With r2SCAN meta-GGA, we obtain for monoclinic ordered Al0.625Ga0.375P0.5As0.5 (Cm, no. 8) a volume of the conventional unit cell of 708.6 Å³ and a number of atoms in the cell of 32.

Calculations on tetragonal Pt2CuCd (P4/mmm, no. 123) with r2SCAN meta-GGA yield a volume of the conventional unit cell (4 atoms) of 61.12 Å³.

With MACE-MPA-0 (machine-learned potential), we obtain for orthorhombic HfWO5 (Amm2, no. 38) a volume of the conventional unit cell (14 atoms) of 205.4 Å³.

With r2SCAN meta-GGA, we obtain for trigonal MgHf2TiN4 (P3_121, no. 152) a volume of the conventional unit cell (Z = 3) of 258.0 Å³.